Simulation summary

Mg2HfO4 (C2/m), Mg on the Hf site (MgHf); DD-RSH-CAM (remark: further charges may be stable); acceptor ionization energy (−1/0): 2.68 eV; transition level ε(−1/0) measured down from the CBM: 4.75 eV; transition level ε(−2/−1) measured from the VBM: 2.77 eV; transition level ε(−2/−1) measured down from the CBM: 4.66 eV
MnPd5Ag2 (I4/mmm); r2SCAN meta-GGA; mean Bader basin volume V_Bader of Mn: 10.8 Å³; mean Bader basin volume V_Bader of Pd: 16.3 Å³; mean Bader basin volume V_Bader of Ag: 15.6 Å³
C15H13BrO5S (P-1); r²SCAN+rVV10; mean Bader basin volume V_Bader of C: 9.7 Å³; mean Bader basin volume V_Bader of H: 6.3 Å³; mean Bader basin volume V_Bader of O: 16.5 Å³; mean Bader basin volume V_Bader of S: 5.7 Å³; mean Bader basin volume V_Bader of Br: 35.4 Å³
Zr5Rh4Pd (P4/mmm); r2SCAN meta-GGA; spectral width of the indefinite-permittivity range: 0.00 eV; ⟨ε_2^inter⟩ (800–2500 nm): 33
monolayer MoSi2N4 on Ti3C2Cl2; r²SCAN+rVV10; unrelaxed work of separation W_sep: 0.292 J/m^2; interlayer distance: 3.26 Å; contact work function: 4.74 eV; vacuum level with the sheet relative to that without it: -0.0137 eV
Ba2LaAg5S6 (C2/m), vacancy on the Ba sublattice (VBa), in the growth that favours it most; r²SCAN with HSE06 band edges (remark: further charges may be stable); ΔE_f(q = +2) with the Fermi energy at the VBM: 1.75 eV; ΔE_f(q = -2) with the Fermi energy at the VBM: 2.56 eV
Ca3TeO6 (P21/c), Sb on Te's site; r²SCAN with HSE06 band edges (remark: further charges may be stable); number of unpaired electrons (q = +1): 0.00; number of unpaired electrons (q = 0): 1; number of unpaired electrons (q = -1): 0.00
La9Ru4In5 (I4/mmm), (001)-oriented surface, outermost layer 4 La, subsurface LaRu4In5; r2SCAN meta-GGA; vacuum work function: 2.3 eV
Cs2Sn2Ge2O7 (P-3m1); r2SCAN meta-GGA; m* of holes parallel to the (001) plane: 3.4 m_e; m*_h,∥c: 8.3 m_e
CsAuCl3(100) deposited on tetragonal ZrO2(100), coincidence cell 4; r²SCAN+rVV10; work of separation per unit area: 0.475 J/m^2; smallest cross-interface atomic separation: 2.67 Å; interfacial dipole: 0.222 eV
Ga6Ge5 (R-3c), neutral vacancy on the Ge sublattice (VGe) (6-fold site), 44-atom cell, Ga-rich; r2SCAN meta-GGA; defect formation energy: 1.5 eV
Li(100) deposited on Nb(100), coincidence cell 3; r²SCAN+rVV10; work of separation per unit area: 1.70 J/m^2; smallest cross-interface atomic separation: 2.87 Å; contact potential difference Φ(Li) − Φ(Nb): -0.569 eV
6R-PbI2 (R-3m); r²SCAN+rVV10; average electron effective mass: 0.40 m_e
Ru5AlSi4 (P4/mmm); r2SCAN meta-GGA (remark: metallic, and in good metals electrons carry most of the heat); ratio of bulk modulus to shear modulus: 2.46; compressional wave velocity: 6.92 km/s; speed of sound (transverse waves): 3.55 km/s; mean sound velocity v_m: 3.98 km/s; Debye temperature T_D: 511 K; lower limit of lattice thermal conductivity: 1.4 W m-1 K-1
Cu2CdSiSeS3 (Cm); HSE06 hybrid DFT; calculated E_g: 2.1 eV
Ti6CN5 (P-6m2); PET-OMat-S (machine-learned potential); cell volume per atom: 10 Å³ per atom
Sb2AsS2 (C2/m), substitutional N impurity at the S site (NS), site 4i at 0.4 0 0.07, in the growth that favours it most; r²SCAN+rVV10 with HSE06 band edges; formation energy for E_F in the middle of the band gap: 1.94 eV
MgZrRuRh (P-43m); AM05 (remark: doubtful: it includes the strain energy of another functional's geometry); configurational energy (F-43m ordering taken as zero): 4.149 meV/atom
amorphous Sc0.8Zr0.2O1.6 on 4H-SiC; r²SCAN with hybrid band edges (remark: a learned potential made the glass); hole tunneling barrier: 2.183 eV
zinc orthotellurate (Zn3TeO6) (R3); HSE06 hybrid DFT; electronic contribution to the dielectric constant: 3.94; refr. index: 1.99; n_max − n_min: 0.034; sub-gap reflectivity R: 0.109; electronic polarisability: 12.7 Å³ per formula unit
titanium(III) oxide (Ti2O3) (Cm); r²SCAN+U; mean Bader basin volume V_Bader of Ti: 8.4 Å³; mean Bader basin volume V_Bader of O: 12.8 Å³
RhPt3Cu (P21/m); r2SCAN meta-GGA; rhodium 4d occupation number per atom: 8.2; Rh 4d-band center vs. E_F (occupied states): -2.81 eV; platinum 5d occupation number per atom: 9.0; Pt 5d-band center vs. E_F (occupied states): -3.46 eV; copper 3d occupation number per atom: 9.7; Cu 3d-band center vs. E_F (occupied states): -2.32 eV
Y4S3 (C2/m); r2SCAN meta-GGA; yttrium 4d occupation number per atom: 2.2; sulfur 3p occupation number per atom: 4.6; S 3p-band center vs. E_F (occupied states): -5.43 eV
Al0.68Hf0.27La0.05O1.635 glass; r²SCAN with HSE06's shift (remark: a learned potential made the glass); calculated Tauc band gap: 5.941 eV; n at 633 nm: 1.833
L12 Pt3Ag (Pm-3m), -1.6% uniaxial strain along [001]; DFT-LDA (remark: without LO-TO splitting); highest optical phonon frequency at Γ: 223 cm-1
Sr2Au3As (Fmmm); DFT (PBEsol); density: 9.56 g/cc; decomposition energy (negative if stable): 38 meV/atom; D(E_F): 0.37 per eV per atom
ScCrNbO6 (P-31c); r²SCAN+U; average Bader charge of Sc: 2.19 e; average Bader charge of Cr: 2.08 e; average Bader charge of Nb: 2.87 e; average Bader charge of O: -1.19 e
matsubaraite (Sr4Ti5Si4O22) (C2/m), (20-1)-oriented surface; r2SCAN meta-GGA; specific surface energy: 1.2 J/m^2
C14H32Gd2O28 (P-1); r²SCAN+rVV10; gadolinium 5d occupation number per atom: 1.1; centroid of the occupied Gd 5d PDOS (E_VBM = 0): -3.57 eV; gadolinium 4f occupation number per atom: 7.0; centroid of the occupied Gd 4f PDOS (E_VBM = 0): -2.14 eV; hydrogen 1s occupation number per atom: 0.4; centroid of the occupied H 1s PDOS (E_VBM = 0): -5.93 eV
mercuric oxide (HgO) (P3221), +2.4% uniaxial strain along [0001]; rVV10 (remark: without LO-TO splitting); highest optical phonon frequency at Γ: 534 cm-1
rutile TiO2 (P42/mnm), Fe on Ti's site; r²SCAN with HSE06 band edges (remark: further charges may be stable); zero-phonon energy for electron capture at a centre of charge 0: 2.26 eV; reorganisation energy λ for electron capture by a centre of charge 0: 1.14 eV; mean phonon energy ħω for electron capture at q = 0: 74 meV; HR factor S, lower limit (e⁻ capture, charge state 0): 15.3; classical electron capture barrier for charge state 0: 0.28 eV; vertical emission energy for radiative electron capture by the 0 state: 1.13 eV
YAgSn (P63mc), (10-10)-oriented surface, 4.0 Å film; SevenNet-0 (machine-learned potential); specific surface energy: 1.1 J/m^2